Computed values

Within r2SCAN, Sr2Sn [Pnma] (for T = 300 K) is found to have a cubic forces at classical thermal displacements percent of harmonic of 19, a four phonon percent of heat carrying phonons scattering of 9 and a tunnelling percent of conductivity of 12. KH3Se2O6 [Pbcn] was studied in revPBE, where its energy of formation equals -0.94 eV per atom. Experimentally, it has a formation enthalpy of -1329.1 kJ/mol, or -1.1479 eV/atom (polycrystal, 298.15 K, solution calorimetry). Tl2PbBr4 [C2/m] was studied in HSE06, where its calculated band gap equals 2.98 eV. Within r²SCAN+U, CoGeTeO6 [P-31c] (for T = 300 K) is found to have a median free path (heat carriers) of 52 nm, a median speed (heat carriers) of 3.4 km/s and a median lifetime (heat carriers) of 14 ps. Within r2SCAN, TiFeRuRh [F-43m] is found to have a unscreened plasma energy of free electrons of 3.50 eV, a lowest plasmon of 9.96 eV, a sunlight absorbed by an opaque piece of 41 %, a daylight through a 10 nm film of 12 % and a mean interband ε2 from 800 to 2500 nm of 36. amorphous As37Ge24Se39 was studied in r²SCAN+rVV10 (remark: a learned potential made the glass; this method failed its lab check; its conductivities tend to be low), where its Allen-Feldman thermal conductivity (100 K) equals 0.149 W/(m K), its Allen-Feldman thermal conductivity (150 K) equals 0.160 W/(m K), its Allen-Feldman thermal conductivity (200 K) equals 0.165 W/(m K), its Allen-Feldman thermal conductivity (250 K) equals 0.167 W/(m K), its Allen-Feldman thermal conductivity (400 K) equals 0.170 W/(m K) and its Allen-Feldman thermal conductivity (500 K) equals 0.170 W/(m K). CaP4O11 [Cmce] was studied in r2SCAN, where its energy above hull equals 0.0 meV/atom, its cohesive energy equals 5.41 eV/atom and its density equals 2.29 g/cm³. amorphous W73Ni27 was studied in r2SCAN (remark: a learned potential made the glass; some cells are partly ordered), where its harmonic heat capacity (100 K) equals 0.112 J/(g K), its harmonic heat capacity (150 K) equals 0.137 J/(g K), its harmonic heat capacity (200 K) equals 0.148 J/(g K), its harmonic heat capacity (250 K) equals 0.154 J/(g K), its harmonic heat capacity (300 K) equals 0.158 J/(g K) and its harmonic heat capacity (400 K) equals 0.161 J/(g K). 1T-HfS2 [P-3m1] (for T = 600 K) was studied in r²SCAN+rVV10, where its lattice thermal conductivity (a) equals 8.6 W/(m K), its lattice thermal conductivity (b) equals 8.6 W/(m K) and its lattice thermal conductivity (c) equals 1.4 W/(m K). Within HSE06 + SOC, holes in the valence band of ordered Hg0.5Zn0.5S [P-4m2] is found to have a highest power factor over relaxation time (300 K) of 8.4 ×10¹⁰ W/(m K² s), a highest power factor over relaxation time (600 K) of 30 ×10¹⁰ W/(m K² s) and a highest power factor over relaxation time (900 K) of 60 ×10¹⁰ W/(m K² s). Within r2SCAN, Ti8Sn4ON3 [P-3m1] is found to have an elastic constant (C11) of 195 GPa, an elastic constant (C12) of 62.5 GPa, an elastic constant (C13) of 129 GPa, an elastic constant (C33) of 240 GPa, an elastic constant (C44) of 85.5 GPa and an elastic constant (C14) of -2.9 GPa. Within r2SCAN, CrNb2Te4 [C2/m] is found to have an electrons per atom (filled shells, Cr 3d) of 4.9, a band centre from the Fermi level (filled shells, Cr 3d) of -2.10 eV, an electrons per atom (filled shells, Nb 4d) of 4.4, a band centre from the Fermi level (filled shells, Nb 4d) of -2.21 eV, an electrons per atom (filled shells, Te 5s) of 1.7 and a band centre from the Fermi level (filled shells, Te 5s) of -11.68 eV. Cs2PtVS4 [Fddd] was studied in HSE06, where its calculated band gap equals 0.81 eV. HoPd2Al3 [P6/mmm] was studied in r2SCAN (remark: 4f moments left out), where its net moment equals 0.00 μB per atom. B on Si's site next to Ti on Hf's site in HfSiO4 [I41/amd] was studied in r2SCAN, where its binding energy (positive if they attract) (B_Si(0) + Ti_Hf(0) → B_Si–Ti_Hf(0)) equals 0.05 eV, its binding energy (positive if they attract) (B_Si(-1) + Ti_Hf(0) → B_Si–Ti_Hf(-1)) equals 0.15 eV, its binding energy (positive if they attract) (B_Si(-1) + Ti_Hf(-1) → B_Si–Ti_Hf(-2)) equals -0.32 eV and its binding energy (positive if they attract) (B_Si(-1) + Ti_Hf(-2) → B_Si–Ti_Hf(-3)) equals -0.42 eV. Within r²SCAN+rVV10, a CrB-type NiB(010)/rhombohedral B6P(10-11) junction (remark: this method failed a lab check: work of separation) is found to have a work of separation of 2.41 J/m². Within r2SCAN, MnRhIr3 [Cm] is found to have an elastic constant (C44) of 213 GPa, an elastic constant (C55) of 133 GPa, an elastic constant (C66) of 206 GPa, an elastic constant (C15) of 39.5 GPa, an elastic constant (C25) of 1.7 GPa and an elastic constant (C35) of -28.4 GPa. Holes in the valence band of Mg6SiO8 [Fm-3m] was studied in r²SCAN + SOC, where its highest power factor over relaxation time (300 K) equals 32 ×10¹⁰ W/(m K² s), its highest power factor over relaxation time (600 K) equals 46 ×10¹⁰ W/(m K² s) and its highest power factor over relaxation time (900 K) equals 48 ×10¹⁰ W/(m K² s). Ca3GeO5 [P-43m] was studied in LDA, where its lowest optical phonon at the zone centre (negative if imaginary) equals 152.8 cm⁻¹, its mean electronic relative permittivity equals 3.682, its long-wavelength refractive index (mean over directions) equals 1.919 and its birefringence (extraordinary less ordinary index) equals 0.000. Within r²SCAN+U, GaVF3 [Pm-3m] is found to have a shear modulus of 23.5 GPa, a Young's modulus of 64.2 GPa, a Poisson ratio of 0.37, a density of 4.19 g/cm³, a hydrostatic bulk modulus of 80.3 GPa and a universal anisotropy index of 6.1. Within r2SCAN, HfTiCuZn [F-43m] is found to have a net moment of 0.00 μB per atom. Within DD-PBE0, a substitutional In impurity at the Ag site in Ag2O3 [Fdd2] (8.33% In doping) is found to have a calculated widest gap near the Fermi level of 1.246 eV and a calculated gap between filled and empty levels of 1.246 eV. a largely disordered BeRu/a-ZrO2 stack, with 4.5 interfacial O atoms per nm² was studied in r2SCAN (remark: a learned potential made the glass), where its work function of the parted electrode equals 5.077 eV. Within the study of adsorption in HSE06+D4 (starting from r²SCAN's structures), the (001) ScHf4N6 surface [Cmcm] is found to have an adsorption energy of CO by HSE06+D4 of -1.63 eV. Mobile electrons in NdTeCl [P4/nmm] was studied in HSE06, where its Seebeck coefficient at 600 K (doping 1e+18 per cm³) equals -462 μV/K, its Seebeck coefficient at 600 K (doping 1e+19 per cm³) equals -267 μV/K and its Seebeck coefficient at 600 K (doping 1e+20 per cm³) equals -102 μV/K. Within r2SCAN, A15 V3Ge [Pm-3n] is found to have an absorption of a small sphere in water (400 to 700 nm) of 11 μm²/μm³ and an absorption of a small sphere in water (700 to 1350 nm) of 3.4 μm²/μm³. Within r²SCAN+U, CUBICON-type Na3VP3O9N is found to have a mean spins with what they induce (V) of 2 μB. Within r²SCAN+U+rVV10, KCu2MnCl6 [C2/c] is found to have an electrons per atom (filled shells, K 3p) of 6.0, a band centre from the Fermi level (filled shells, K 3p) of -12.77 eV, an electrons per atom (filled shells, Cu 3d) of 9.6, a band centre from the Fermi level (filled shells, Cu 3d) of -1.62 eV, an electrons per atom (filled shells, Mn 3d) of 5.2 and a band centre from the Fermi level (filled shells, Mn 3d) of -3.76 eV. Within MACE-MPA-0 (machine-learned potential), Fe7Si2O12 [C2/c] (remark: doubtful) is found to have a volume of 10.8 Å³ per atom. Within r²SCAN+rVV10, Sc2GeSe4 [Fd-3m] is found to have an energy above hull of 88 meV/atom, a cohesive energy of 4.72 eV/atom and a density of 4.46 g/cm³. Within G0W0+BSE, CaN2Cl2 [C2/m] (under biaxial strain of +2.4% in the (001) plane) (remark: doubtful: the result may have an error that comes from the set-up or the analysis) is found to have a binding energy of the lowest direct exciton of 3.759 eV. Within r²SCAN+rVV10, CsTlHgBr6 [P312] is found to have an energy of formation of -0.87 eV per atom.